{"formula": "AlB2-type ZrB2", "xc": "r2SCAN", "unit cell volume (Z = 1) [Å³]": 30.84, "volume per atom [Å³]": 10.28}
{"formula": "Tb3Fe2Si3", "sg": "Cmcm", "xc": "r2SCAN", "unit-cell volume (Z = 4) [Å³]": 607.7}
{"formula": "RbO", "sg": "P63/mmc", "xc": "revPBE+D3", "remark": "doubtful: it relaxed to a cell whose proportions differ from the given one's by over 8%", "unit cell volume [Å³]": 173.1, "number of atoms in the cell": 8}
{"formula": "Pb8U3Te5O32", "sg": "P-1, triclinic", "xc": "HSE06", "volume of the unit cell (48 atoms) [Å³]": 707.5}
{"formula": "Sc6Ga2O", "sg": "Fm-3m, cubic", "xc": "PBEsol", "cell volume V [Å³]": 648.7, "number of formula units Z": 4, "volume per atom [Å³]": 18.02}
{"formula": "chalcopyrite CdGeAs2", "xc": "optB86b-vdW", "cell volume V (Z = 4) [Å³]": 408.6, "volume per atom [Å³]": 25.54}
{"formula": "PdSe", "sg": "R-3m", "xc": "LDA", "unit cell volume (hexagonal axes) [Å³]": 219.5, "number of atoms in the cell": 12, "volume per atom [Å³]": 18.29}
{"formula": "HgZnPb2As4", "sg": "I-4, tetragonal", "xc": "r2SCAN", "cell volume [Å³]": 453.6, "number of formula units Z": 2, "volume per atom [Å³]": 28.35}
{"formula": "MgO", "xc": "r2SCAN+U", "conventional cell volume (8 atoms) [Å³]": 74.32}
{"formula": "EuMn2Bi2", "sg": "P-3m1, trigonal", "xc": "HSE12s", "remark": "not the ground state", "cell volume V [Å³]": 157.6, "number of formula units Z": 1}
{"formula": "KTaSe3", "sg": "Pnma, orthorhombic", "xc": "r2SCAN+rVV10", "volume of the conventional unit cell (20 atoms) [Å³]": 547.8}
{"formula": "NiPdAu2Sn8", "sg": "I4/mmm, tetragonal", "xc": "MACE-MPA-0 (machine-learned potential)", "volume of the unit cell (24 atoms) [Å³]": 585.0}
{"formula": "MgHgTe2", "sg": "Pmn21", "xc": "PBEsol", "conventional cell volume (8 atoms) [Å³]": 271.3}
{"formula": "MgHg2Zn3Se6", "sg": "P3m1, trigonal", "xc": "r2SCANh", "conventional cell volume (Z = 1) [Å³]": 304.7}
{"formula": "NiCo3GeSi3", "sg": "R3, rhombohedral", "xc": "N12", "cell volume V (hexagonal axes, 24 atoms) [Å³]": 267.6}
{"formula": "NiCoRuAl3", "sg": "P4mm", "xc": "PET-OMat-S (machine-learned potential)", "volume of the conventional unit cell [Å³]": 74.80, "number of atoms in the cell": 6}
{"formula": "RbK2NaCl4", "sg": "P2/m, monoclinic", "xc": "PBEsol", "volume of the conventional unit cell [Å³]": 237.3, "number of formula units Z": 1}
{"formula": "Sc4InN5", "sg": "R-3m, rhombohedral", "xc": "LDA", "volume of the conventional unit cell (hexagonal axes) [Å³]": 335.7, "number of formula units Z": 3, "volume per atom [Å³]": 11.19}
{"formula": "PbGe2Si3N8", "sg": "Pm, monoclinic", "xc": "r2SCAN", "volume of the conventional unit cell (14 atoms) [Å³]": 169.6}
{"formula": "YRhTe", "sg": "F-43m, cubic", "xc": "r2SCAN", "conventional cell volume [Å³]": 275.1, "number of atoms in the cell": 12}
{"formula": "InGa2B2P5", "sg": "R3m, rhombohedral", "xc": "HSE06", "volume of the conventional unit cell (hexagonal axes, Z = 3) [Å³]": 530.4}
{"formula": "Co3Al2Si", "sg": "P-3m1", "xc": "PBE", "unit cell volume (6 atoms) [Å³]": 67.62, "volume per atom [Å³]": 11.27}
{"formula": "Ti2Pd3", "sg": "Cmcm, orthorhombic", "xc": "MACE-MPA-0 (machine-learned potential)", "unit cell volume [Å³]": 317.2, "number of atoms in the cell": 20, "volume per atom [Å³]": 15.86}
{"formula": "RbLa2Br5", "sg": "I4/mcm", "xc": "r2SCAN+rVV10", "unit cell volume [Å³]": 998.7, "number of atoms in the cell": 32, "volume per atom [Å³]": 31.21}
{"formula": "CuIrS2", "sg": "P2_1/m, monoclinic", "xc": "LDA", "unit cell volume (Z = 2) [Å³]": 139.7}
{"formula": "Zn2SSe", "sg": "R-3m", "xc": "PBEsol", "conventional cell volume (hexagonal axes) [Å³]": 205.0, "number of formula units Z": 3}
{"formula": "2H-SnS2", "xc": "MACE-MPA-0+D3(BJ) (machine-learned potential)", "unit cell volume (3 atoms) [Å³]": 66.59, "volume per atom [Å³]": 22.20}
{"formula": "Sc(AsF6)F2", "sg": "Pmn2_1, orthorhombic", "xc": "r2SCAN+rVV10", "conventional cell volume [Å³]": 306.0, "number of formula units Z": 2, "volume per atom [Å³]": 15.30}
{"formula": "Mn2GeAl", "sg": "P4/mmm, tetragonal", "xc": "LDA", "unit-cell volume [Å³]": 47.02, "number of formula units Z": 1}
{"formula": "1T-HfTe2", "xc": "rev-vdW-DF2", "cell volume V (3 atoms) [Å³]": 89.32}
{"formula": "MgCd4Hg3Se8", "sg": "P3m1, trigonal", "xc": "PBEsol", "cell volume V [Å³]": 450.7, "number of formula units Z": 1}
{"formula": "Bi4Sb3AsSe6Te6", "sg": "Pm, monoclinic", "xc": "PET-OMat-S+D3(BJ) (machine-learned potential)", "cell volume [Å³]": 589.3, "number of atoms in the cell": 20, "volume per atom [Å³]": 29.46}